Compound, Symmetry, Theory, Reflectance (450 nm) [%], Reflectance (550 nm) [%], Reflectance (633 nm) [%], Reflectance (650 nm) [%]
Hf2Ni2Ir2ZnAl, P-4m2, r²SCAN, 40, 39, 39, 41